DFT results

formula & space group & system & lab value & theory & remark & result \\
\hline
cubic perovskite lanthanum aluminum oxide & - & electrons in the conduction band & - & r2SCAN + spin-orbit coupling & - & Seebeck coefficient S at T = 600 K and doping concentration 1e+18 cm⁻³ -571 uV/K; Seebeck coefficient S at T = 600 K and doping concentration 1e+19 cm⁻³ -374 uV/K; Seebeck coefficient S at T = 600 K and doping concentration 1e+20 cm⁻³ -187 uV/K; Seebeck coefficient S at T = 600 K and doping concentration 1e+21 cm⁻³ -56 uV/K \\
Dy$_{2}$MgSi$_{2}$ & P4/mbm, no. 127 & - & - & r²SCAN & 4f moments left out & magnetization M 0.00 Bohr magnetons per atom \\
Mg$_{2}$TiIr$_{2}$ & Cmmm, no. 65 & - & - & r²SCAN & - & imaginary part of the interband dielectric function at 3 eV 17; imaginary part of the interband dielectric function at 5 eV 12 \\
FePt$_{4}$Ni$_{4}$ & I4/mmm, no. 139 & uniaxial strain ∥ [100]: -2.4% & - & vdW-DF2 & - & DOS within ~0.2 eV of E$_{F}$ 0.967 states/eV per atom; spin polarization ratio near the Fermi energy -19.45 %; maximum spin magnetic moment on a single atom 2.834 μB \\
K$_{2}$SnI$_{2}$Br$_{2}$ & C2/m, no. 12 & - & - & r2SCAN+rVV10 & - & electron effective mass along b 0.25 mₑ; effective mass m$_{n}$* for electrons 3° away from the c axis 0.93 mₑ; electron effective mass at 3° from the normal to the bc plane 4.5 mₑ \\
crystalline Zr$_{3}$TiN$_{4}$/a-ZrO$_{2}$, interfacial oxygen 7 nm⁻² & - & - & - & r²SCAN & a learned potential made the glass; this method failed its lab check & EWF 4.336 eV \\
Hf$_{2}$ZrTa$_{3}$Fe$_{6}$ & Cmmm, no. 65 & - & - & GGA-PBEsol & - & min. optical phonon freq. at Γ (imag. as negative) 88.44 1/cm \\
chalcopyrite-type zinc tin diphosphide & - & self-localized electron & - & r²SCAN & no self-trapped carrier was found & E$_{trap}$ 0.00 eV \\
glassy Si-H-C (34 at.% H and 5 at.% C, balance Si, 2.059 g/cc) & - & - & - & r²SCAN & a learned potential made the glass & low-frequency dielectric constant 14.679 \\
Sc2Pd8As & P4/mmm & - & - & r²SCAN & - & EFG V$_{zz}$ (Sc) -0.02 ×10²¹ V/m²; EFG V$_{zz}$ (As) 2.59 ×10²¹ V/m²; EFG asymmetry parameter η at the As site 0.00; magnitude of C$_{Q}$(As) 19.4 MHz; frequency of the uppermost As NQR line 9.72 MHz \\
Sm2Hg2W3O12(SO4) & P1 & - & - & r2SCAN+rVV10 & 4f levels left out & calculated band gap E$_{g}$ 3.31 eV \\
wurtzite BAs & P63mc & interstitial H & - & r2SCAN, against HSE06's band edges & - & depth of the donor charge transition level from the CBM 1.46 eV; acceptor transition level relative to the valence band maximum 0.53 eV; energy separation between the deepest defect level and the nearest band edge 0.53 eV; H⁺ interstitial formation energy at the valence band edge 2.69 eV \\
monoclinic HfO2 & P21/c & N on O's site next to Sc on Hf's site & - & HSE & - & metastable transition level ε(+/0) measured from the VBM 2.20 eV; metastable donor ionization energy (+/0) 3.48 eV; metastable acceptor ionization energy (0/-) 2.18 eV; metastable transition level ε(0/-) measured down from the CBM 3.51 eV; metastable transition level ε(-/2-) measured from the VBM 2.00 eV; metastable transition level ε(-/2-) measured down from the CBM 3.68 eV \\
Nd$_{2}$Fe$_{17}$N$_{3}$ & R$\bar{3}$m, no. 166 & - & - & r²SCAN & - & mean Bader basin volume V$_{Bader}$ of Nd 17.8 Å³; mean Bader basin volume V$_{Bader}$ of Fe 12.7 Å³; mean Bader basin volume V$_{Bader}$ of N 10.1 Å³ \\
ferroelectric lead bismuth niobate & - & - & - & r²SCAN & - & D$_{calc}$ 8.04 g cm⁻³; E$_{hull}$ (compound itself excluded from the hull) 0 meV per atom; cohesive energy E$_{c}$ 5.43 eV per atom \\
Sr$_{2}$AuGa$_{3}$ & P$\bar{6}$m2, no. 187 & - & - & r²SCAN & - & magnetisation μ$_{0M}$ 0.040 T; spin polarization of the density of states at the Fermi level 6 % \\
Ag$_{3}$VSe$_{4}$ & P$\bar{4}$3m, no. 215 & - & - & r²SCAN & - & calculated smallest direct gap 0.92 eV \\
erbium oxyselenide & P$\bar{3}$m1, no. 164 & - & - & r²SCAN & - & highest polar LO phonon frequency 567 1/cm \\
BeAlGaTe$_{3}$Se & P1, no. 1 & - & - & OFR2 & - & hole effective mass m$_{h}$* harmonically averaged over directions 0.312 mₑ; mixing enthalpy with respect to P1 BeAl$_{2}$Te$_{3}$Se and P1 BeGa$_{2}$Te$_{3}$Se 1.937 meV per atom \\
NaSO2 & P2/c & (001) surface, 11.5 Å film & - & LDA & - & vacuum work function 3.98 eV \\
WCrCoIr & Pmmm, no. 47 & - & - & r²SCAN & - & worst-axis ρ$_{0λ}$ 8.86 ×10⁻¹⁶ Ω m²; transport spin polarisation -26 % \\
alpha-hafnium metal & - & - & density = 13.31 g/cm³ (hcp), cohesive energy = 607 kJ/mol (atomisation enthalpy) & r²SCAN & - & D$_{calc}$ 13.26 g cm⁻³; E$_{hull}$ (compound itself excluded from the hull) 0 meV per atom; cohesive energy E$_{c}$ 6.36 eV per atom; density of states at the Fermi level 0.62 per eV per atom \\
Zr$_{3}$Pt$_{2}$ & P$\bar{3}$m1, no. 164 & - & - & MS-B86bl & - & DOS within ~0.2 eV of E$_{F}$ 1.068 states/eV per atom \\
Cs$_{3}$CaHg$_{2}$F$_{9}$ & P$\bar{3}$m1, no. 164 & - & - & r²SCAN & - & energy above the ground-state hull 0.0 meV per atom; cohesive energy E$_{c}$ 3.58 eV per atom; D$_{calc}$ 5.90 g cm⁻³; DFT+SOC formation energy -2.707 eV per atom \\